Computed values

crystal & space group & theory & remark & result \\
\hline
PbFe2I6 & C2/m & BEEF-vdW & another spin order may be lower & net magnetic moment 8.00 μB/formula unit \\
C5H11MnNO6 & Cc & r²SCAN+U+rVV10 & - & net magnetic moment 0.00 μB per formula unit \\
K3Mn2P2F & P4/nmm & r²SCAN & - & magnetic moment 0.00 μB per formula unit \\
ScHf3ZrC2N3 & Cmmm & r²SCAN & - & net moment per formula unit 0.00 μB \\
Pb4Mg2Nb3SbO20 & Cm & r²SCAN & - & magnetic moment 0.00 μB per formula unit \\
Tl6Cd2Br3Cl7 & Pm & r²SCAN+rVV10 & - & total magnetic moment 0.00 μB per formula unit \\
ScZr5ZnSb & C2 & r²SCAN+rVV10 & the magnetic order is undecided & net magnetic moment 1.23 μB per formula unit \\
CoPd6Si & P4/mmm & GGA-PBE & - & total magnetic moment per formula unit 0.00 μB \\